Simulation summary

Formula  Symmetry  System  Method  Mask-induced best-focus difference between two pitches [nm]  Dense L/S contrast of the mask [%]
η-Zr4Pd2O  -  gap: HSE06  Meep, on r2SCAN  7.9  94.4
Co5Al4Ge  P4/mmm  gap: HSE06  Meep, on PBEsol  5.2  95.2